Crystal  Space group  Theory  Remark  Result
Cd2Ge2P3As  C2  DFT (PBEsol)  -  unit cell volume (16 atoms) 365.4 Å³
hexagonal TiAl (titanium aluminide)  P-6m2, no. 187  DFT (PBEsol)  -  unit cell volume 32.46 Å³; number of atoms in the cell 2; volume per atom 16.23 Å³
tetragonal intermetallic Sr5Ag  P4/mmm, no. 123  r2SCAN meta-GGA  -  unit cell volume 279.1 Å³; number of formula units Z 1
La2NiMnO6  P21/c  r²SCAN+U  -  unit cell volume (Z = 2) 233.6 Å³
Y5W2O12  C2/m  r²SCAN+U  -  unit cell volume 503.5 Å³; number of formula units Z 2
ZrO2  P42/nmc  r²SCAN+rVV10  -  unit cell volume 67.20 Å³; number of formula units Z 2; volume per atom 11.20 Å³
trigonal SbS  P-3m1, no. 164  rVV10  -  unit cell volume (Z = 6) 317.4 Å³
tetragonal TbY2Ni6B6C3  I4/mmm, no. 139  r2SCAN meta-GGA  -  unit cell volume (Z = 2) 387.0 Å³
Y3ZnAg2  P-3m1  DFT (PBEsol)  -  unit cell volume (6 atoms) 135.4 Å³
monoclinic Pd8Sb2As  C2/m, no. 12  r2SCAN meta-GGA  -  unit cell volume (22 atoms) 362.6 Å³
trigonal strontium osmium iron selenide (SrOsFeSe6)  P-31m, no. 162  DFT (PBEsol)  not the ground state  unit cell volume (Z = 2) 394.5 Å³
trigonal Hg4SSeTe2  P3m1, no. 156  Stillinger-Weber (force field)  -  unit cell volume (8 atoms) 239.3 Å³
tetragonal intermetallic LiBi2  I4/mmm, no. 139  optB86b-vdW  -  unit cell volume 154.0 Å³; number of formula units Z 2
antiperovskite La3InO  Pm-3m, no. 221  r2SCAN meta-GGA  -  unit cell volume 131.5 Å³; number of formula units Z 1
tetragonal Cs4TeSe  P4/mmm, no. 123  PET-OMAD-S (machine-learned potential)  -  unit cell volume 309.7 Å³; number of atoms in the cell 6
tolbachite (copper(II) chloride)  C2/m, no. 12  r²SCAN+rVV10  -  unit cell volume 127.4 Å³; number of formula units Z 2
rhombohedral silver lithium sulfide (Ag3LiS2)  R-3m, no. 166  DFT-LDA  doubtful: it relaxed to a cell whose proportions differ from the given one's by over 8%  unit cell volume (hexagonal axes, 18 atoms) 380.4 Å³
rhombohedral intermetallic Mn6Fe  R-3, no. 148  r2SCAN meta-GGA  -  unit cell volume (hexagonal axes, Z = 3) 289.4 Å³; volume per atom 13.78 Å³
GdAg8Hg15CdGa7S32  P1  r2SCAN meta-GGA  -  unit cell volume 1539 Å³; number of formula units Z 1
orthorhombic barium calcium oxide (BaCa2O3)  Immm, no. 71  rigid-ion Morse (force field)  -  unit cell volume (Z = 2) 190.6 Å³
Ga2O3  Cmc21  r2SCAN meta-GGA  -  unit cell volume 286.6 Å³; number of atoms in the cell 20
orthorhombic cesium rubidium gold oxide (Cs6Rb3AuO)  Ama2, no. 40  r2SCAN meta-GGA  -  unit cell volume 3307 Å³; number of atoms in the cell 44; volume per atom 75.16 Å³
rhombohedral In2Te3 (indium(III) telluride)  R-3m, no. 166  PBE+D3(BJ)  -  unit cell volume (hexagonal axes) 447.3 Å³; number of formula units Z 3
KBaSCl  R3m  vdW-DF-cx  -  unit cell volume (hexagonal axes) 776.4 Å³; number of atoms in the cell 24
CsCl-type lithium auride  -  PET-OMat-S (machine-learned potential)  -  unit cell volume (Z = 1) 30.50 Å³
monoclinic intermetallic Cs3Au  C2/m, no. 12  r2SCAN meta-GGA  -  unit cell volume (16 atoms) 1287 Å³
tetragonal RbCa2Nb3O10 (rubidium calcium niobate)  P4/mmm, no. 123  HSE06 hybrid DFT  -  unit cell volume (Z = 1) 229.3 Å³
monoclinic FeVSb2O8  P2, no. 3  r²SCAN+U  -  unit cell volume (12 atoms) 130.7 Å³
Pb2HgF6  P21/c  DFT (PBEsol)  -  unit cell volume (18 atoms) 294.8 Å³; volume per atom 16.38 Å³
tetragonal CdAs2 (cadmium diarsenide)  I4122, no. 98  r2SCAN meta-GGA  -  unit cell volume 304.8 Å³; number of atoms in the cell 12
rhombohedral Be3N2 (beryllium nitride)  R3m, no. 160  r²SCAN+rVV10  -  unit cell volume (hexagonal axes, Z = 3) 101.2 Å³
RbK4AuP2  R-3m  MS1  -  unit cell volume (hexagonal axes, Z = 3) 754.8 Å³; volume per atom 31.45 Å³